Calculated properties

Within DFT (r2SCAN), Cr2NiIr in P4/mmm, #123 is found to have a N(EF) of 0.72 per eV per atom.
Within DFT (r2SCAN), TbCu4In in F-43m is found to have a N(EF) of 0.035 per eV per atom.
TaRuRhIn in F-43m was studied in DFT (r2SCAN), where its N(EF) equals 0.50 per eV per atom.
Within DFT (r2SCAN), Zr2Rh3Al in P63/mmc, #194 is found to have a N(EF) of 0.66 per eV per atom.
Within DFT (r2SCAN), Li5Au6Sn in Immm is found to have a N(EF) of 0.20 per eV per atom.
Within r²SCAN+rVV10, Sr2Pt4Bi3Sb in P-4m2, #115 is found to have a N(EF) of 0.47 per eV per atom.
Within DFT (r2SCAN), YScIrCu in F-43m, #216 is found to have a N(EF) of 0.57 per eV per atom.
Within DFT (r2SCAN), W4Cr3 in I4/mmm, #139 is found to have a N(EF) of 0.36 per eV per atom.
Within DFT (r2SCAN), Fe2Co3Zn in Cmmm is found to have a N(EF) of 0.42 per eV per atom.
Within DFT (r2SCAN), CeFe2Al10 in Cmcm is found to have a N(EF) of 0.25 per eV per atom.
Sc2MgAu4Al in R-3m was studied in DFT (r2SCAN), where its N(EF) equals 0.43 per eV per atom.
CaNi3B2 in P6422, #181 was studied in DFT (r2SCAN), where its N(EF) equals 0.30 per eV per atom.
YAu4 in I4/m was studied in DFT (r2SCAN), where its N(EF) equals 0.30 per eV per atom.
Within DFT (r2SCAN), LaNi5P3 in Cmcm, #63 is found to have a N(EF) of 0.64 per eV per atom.
Within DFT (r2SCAN), Ba2Pt3CuGe4 in P-4m2, #115 is found to have a N(EF) of 0.51 per eV per atom.
MgHf4S8 in C2/m was studied in DFT (r2SCAN), where its N(EF) equals 0.33 per eV per atom.
Within DFT (r2SCAN), TaPdZn2 in P4/mmm, #123 is found to have a N(EF) of 0.37 per eV per atom.
Within DFT (r2SCAN), La2MnZnC in P4/mmm, #123 is found to have a N(EF) of 0.73 per eV per atom.
Within DFT (r2SCAN), B2 PdBe in Pm-3m, #221 is found to have a N(EF) of 0.46 per eV per atom.
Within DFT (r2SCAN), CuMnSnSe4 in Imma, #74 is found to have a N(EF) of 0.28 per eV per atom.
Within DFT (r2SCAN), YRh2Ga in R-3m, #166 is found to have a N(EF) of 0.44 per eV per atom.
La3Cu4Ga2 in C2/m, #12 was studied in DFT (r2SCAN), where its N(EF) equals 0.73 per eV per atom.
BaNiGe in C2/m, #12 was studied in DFT (r2SCAN), where its N(EF) equals 0.58 per eV per atom.
Rb2CaZn3F12 in R-3m, #166 was studied in DFT (r2SCAN), where its N(EF) equals 0.26 per eV per atom.
Within DFT (r2SCAN), Cr2ZnC in P63/mmc, #194 is found to have a N(EF) of 0.51 per eV per atom.
Ag2NbVS4 in P-6m2 was studied in DFT (r2SCAN), where its N(EF) equals 0.062 per eV per atom.
Sr4Pd4Sn3 in C2/c was studied in DFT (r2SCAN), where its N(EF) equals 0.42 per eV per atom.
SrMg6Ag4 in P-6m2, #187 was studied in DFT (r2SCAN), where its N(EF) equals 0.50 per eV per atom.
LaRh5Sb2 in Immm, #71 was studied in DFT (r2SCAN), where its N(EF) equals 0.65 per eV per atom.
Y2Pd3ZnGe4 in P-4m2 was studied in DFT (r2SCAN), where its N(EF) equals 0.29 per eV per atom.
Within DFT (r2SCAN), Ca2Cu in Pnma, #62 is found to have a N(EF) of 0.71 per eV per atom.
Within DFT (r2SCAN), YRhIrGe2 in I-4m2, #119 is found to have a N(EF) of 0.39 per eV per atom.